DFT results

| Compound | Symmetry | Functional | Result |
|---|---|---|---|
| monoclinic Cr1 Mo2 Se4 Te2 | Pc | r2SCAN+rVV10 | states at the Fermi level per eV per atom of its element (Cr 3d) 0.14; states at the Fermi level per eV per atom of its element (Mo 4d) 0.002; states at the Fermi level per eV per atom of its element (Te 5s) 0.002; states at the Fermi level per eV per atom of its element (Te 5p) 0.18; states at the Fermi level per eV per atom of its element (Se 4p) 0.00 |
| tetragonal intermetallic MgHfIr$_{2}$ | P4/mmm | DFT (r2SCAN) | states at the Fermi level per eV per atom of its element (Hf 5d) 0.10; states at the Fermi level per eV per atom of its element (Ir 5d) 0.30 |
| hexagonal niobium arsenide (NbAs) | P6$_{3}$/mmc | DFT (r2SCAN) | states at the Fermi level per eV per atom of its element (Nb 4d) 0.80; states at the Fermi level per eV per atom of its element (As 4s) 0.005; states at the Fermi level per eV per atom of its element (As 4p) 0.067 |
| orthorhombic intermetallic Co$_{3}$Ni | Pmm2 | DFT (r2SCAN) | states at the Fermi level per eV per atom of its element (Co 3d) 0.74; states at the Fermi level per eV per atom of its element (Ni 3d) 0.59 |
| Nb3InC | Cmcm | DFT (r2SCAN) | states at the Fermi level per eV per atom of its element (Nb 4d) 0.76; states at the Fermi level per eV per atom of its element (In 5s) 0.020; states at the Fermi level per eV per atom of its element (In 5p) 0.12; states at the Fermi level per eV per atom of its element (C 2p) 0.049 |
| monoclinic intermetallic CrMn$_{4}$Ru | C2 | DFT (r2SCAN) | states at the Fermi level per eV per atom of its element (Cr 3d) 0.51; states at the Fermi level per eV per atom of its element (Mn 3d) 0.45; states at the Fermi level per eV per atom of its element (Ru 4d) 0.78 |
| monoclinic intermetallic Ta$_{3}$Nb$_{2}$In | C2/m | DFT (r2SCAN) | states at the Fermi level per eV per atom of its element (Ta 5d) 0.83; states at the Fermi level per eV per atom of its element (Nb 4d) 0.86; states at the Fermi level per eV per atom of its element (In 5s) 0.060; states at the Fermi level per eV per atom of its element (In 5p) 0.37 |
| orthorhombic titanium gold silicide (Ti$_{5}$Au$_{2}$Si$_{2}$) | Cmce | DFT (r2SCAN) | states at the Fermi level per eV per atom of its element (Ti 3d) 1.19; states at the Fermi level per eV per atom of its element (Au 5d) 0.15; states at the Fermi level per eV per atom of its element (Si 3p) 0.049 |
| Hf6NiRh5 | Immm | DFT (r2SCAN) | states at the Fermi level per eV per atom of its element (Hf 5d) 0.64; states at the Fermi level per eV per atom of its element (Ni 3d) 0.40; states at the Fermi level per eV per atom of its element (Rh 4d) 0.43 |
| Sr2IrPtIn4 | Amm2 | DFT (r2SCAN) | states at the Fermi level per eV per atom of its element (Sr 4d) 0.29; states at the Fermi level per eV per atom of its element (Ir 5d) 0.52; states at the Fermi level per eV per atom of its element (Pt 5d) 0.16; states at the Fermi level per eV per atom of its element (In 5s) 0.048; states at the Fermi level per eV per atom of its element (In 5p) 0.40 |
| Th2Zn17 | R-3m | DFT (r2SCAN) | states at the Fermi level per eV per atom of its element (Th 6d) 0.51; states at the Fermi level per eV per atom of its element (Th 5f) 0.30; states at the Fermi level per eV per atom of its element (Zn 3d) 0.005 |
| monoclinic S2 Se1 Zr2 | C2/c | DFT (r2SCAN) | states at the Fermi level per eV per atom of its element (Zr 4d) 0.95; states at the Fermi level per eV per atom of its element (Se 4p) 0.14; states at the Fermi level per eV per atom of its element (S 3p) 0.11 |
| Pd3PtSi4 | Pm | DFT (r2SCAN) | states at the Fermi level per eV per atom of its element (Pd 4d) 0.17; states at the Fermi level per eV per atom of its element (Pt 5d) 0.18; states at the Fermi level per eV per atom of its element (Si 3p) 0.22 |
| monoclinic iron rhodium germanide (Fe$_{5}$Rh$_{6}$Ge) | P2/m | DFT (r2SCAN) | states at the Fermi level per eV per atom of its element (Fe 3d) 0.43; states at the Fermi level per eV per atom of its element (Rh 4d) 0.16; states at the Fermi level per eV per atom of its element (Ge 4s) 0.021; states at the Fermi level per eV per atom of its element (Ge 4p) 0.15 |
| orthorhombic calcium silver silicide (CaAgSi) | Imm2 | DFT (r2SCAN) | states at the Fermi level per eV per atom of its element (Ca 3d) 0.30; states at the Fermi level per eV per atom of its element (Ag 4d) 0.026; states at the Fermi level per eV per atom of its element (Si 3p) 0.15 |
| tetragonal intermetallic Au$_{2}$CuAl | I$\bar{4}$m2 | DFT (r2SCAN) | states at the Fermi level per eV per atom of its element (Au 5d) 0.061; states at the Fermi level per eV per atom of its element (Cu 3d) 0.092; states at the Fermi level per eV per atom of its element (Al 3p) 0.34 |
| TiPt5Zn2 | I4/mmm | DFT (r2SCAN) | states at the Fermi level per eV per atom of its element (Ti 3d) 0.66; states at the Fermi level per eV per atom of its element (Pt 5d) 0.45; states at the Fermi level per eV per atom of its element (Zn 3d) 0.014 |
| orthorhombic intermetallic Y$_{11}$Cu$_{4}$Al$_{9}$ | Cmmm | DFT (r2SCAN) | states at the Fermi level per eV per atom of its element (Y 4d) 0.87; states at the Fermi level per eV per atom of its element (Cu 3d) 0.11; states at the Fermi level per eV per atom of its element (Al 3p) 0.33 |
| Y7Rh20B14 | Fmmm | DFT (r2SCAN) | states at the Fermi level per eV per atom of its element (Y 4d) 0.37; states at the Fermi level per eV per atom of its element (Rh 4d) 0.38; states at the Fermi level per eV per atom of its element (B 2p) 0.20 |
| Ti4VIn3 | P4/mmm | DFT (r2SCAN) | states at the Fermi level per eV per atom of its element (Ti 3d) 0.96; states at the Fermi level per eV per atom of its element (V 3d) 0.67; states at the Fermi level per eV per atom of its element (In 5s) 0.009; states at the Fermi level per eV per atom of its element (In 5p) 0.14 |
| tetragonal intermetallic Cu$_{4}$Au | I4/m | DFT (r2SCAN) | states at the Fermi level per eV per atom of its element (Cu 3d) 0.097; states at the Fermi level per eV per atom of its element (Au 5d) 0.079 |
| rhombohedral intermetallic PdGa$_{12}$Al$_{6}$ | R$\bar{3}$ | DFT (r2SCAN) | states at the Fermi level per eV per atom of its element (Pd 4d) 0.20; states at the Fermi level per eV per atom of its element (Ga 4s) 0.089; states at the Fermi level per eV per atom of its element (Ga 4p) 0.26; states at the Fermi level per eV per atom of its element (Al 3p) 0.19 |
| Fe5Sn | Cmmm | DFT (r2SCAN) | states at the Fermi level per eV per atom of its element (Fe 3d) 0.67; states at the Fermi level per eV per atom of its element (Sn 5s) 0.043; states at the Fermi level per eV per atom of its element (Sn 5p) 0.25 |
| monoclinic intermetallic Ba$_{2}$In$_{2}$Sn$_{7}$ | C2/m | DFT (r2SCAN) | states at the Fermi level per eV per atom of its element (Ba 5d) 0.33; states at the Fermi level per eV per atom of its element (In 5s) 0.080; states at the Fermi level per eV per atom of its element (In 5p) 0.25; states at the Fermi level per eV per atom of its element (Sn 5s) 0.052; states at the Fermi level per eV per atom of its element (Sn 5p) 0.33 |
| tetragonal intermetallic SrAu$_{2}$Sn$_{2}$ | P4/nmm | DFT (r2SCAN) | states at the Fermi level per eV per atom of its element (Sr 4d) 0.33; states at the Fermi level per eV per atom of its element (Au 5d) 0.097; states at the Fermi level per eV per atom of its element (Sn 5s) 0.070; states at the Fermi level per eV per atom of its element (Sn 5p) 0.46 |
| tetragonal barium silver gold arsenide (Ba$_{2}$AgAu$_{3}$As$_{4}$) | P$\bar{4}$m2 | DFT (r2SCAN) | states at the Fermi level per eV per atom of its element (Ba 5d) 0.19; states at the Fermi level per eV per atom of its element (Ag 4d) 0.11; states at the Fermi level per eV per atom of its element (Au 5d) 0.22; states at the Fermi level per eV per atom of its element (As 4s) 0.027; states at the Fermi level per eV per atom of its element (As 4p) 0.64 |
| rhombohedral intermetallic Sr$_{3}$Au$_{2}$ | R$\bar{3}$ | DFT (r2SCAN) | states at the Fermi level per eV per atom of its element (Sr 4d) 0.54; states at the Fermi level per eV per atom of its element (Au 5d) 0.034 |
| orthorhombic Ca1 Fe2 N1 P1 | Cmcm | DFT (r2SCAN) | states at the Fermi level per eV per atom of its element (Ca 3d) 0.023; states at the Fermi level per eV per atom of its element (Fe 3d) 0.19; states at the Fermi level per eV per atom of its element (P 3p) 0.022; states at the Fermi level per eV per atom of its element (N 2p) 0.055 |
| orthorhombic intermetallic V$_{3}$PdPt$_{4}$ | Pmmm | DFT (r2SCAN) | states at the Fermi level per eV per atom of its element (V 3d) 1.03; states at the Fermi level per eV per atom of its element (Pd 4d) 0.49; states at the Fermi level per eV per atom of its element (Pt 5d) 0.35 |
| orthorhombic intermetallic Fe$_{3}$NiIr$_{2}$ | Cmmm | DFT (r2SCAN) | states at the Fermi level per eV per atom of its element (Fe 3d) 0.46; states at the Fermi level per eV per atom of its element (Ni 3d) 0.48; states at the Fermi level per eV per atom of its element (Ir 5d) 0.39 |
| CaSc3Zn4 | P4/mmm | DFT (r2SCAN) | states at the Fermi level per eV per atom of its element (Ca 3d) 0.52; states at the Fermi level per eV per atom of its element (Sc 3d) 1.06; states at the Fermi level per eV per atom of its element (Zn 3d) 0.014 |
| Y8PtSe3S4 | R-3m | DFT (r2SCAN) | states at the Fermi level per eV per atom of its element (Y 4d) 0.59; states at the Fermi level per eV per atom of its element (Pt 5d) 0.059; states at the Fermi level per eV per atom of its element (Se 4p) 0.060; states at the Fermi level per eV per atom of its element (S 3p) 0.052 |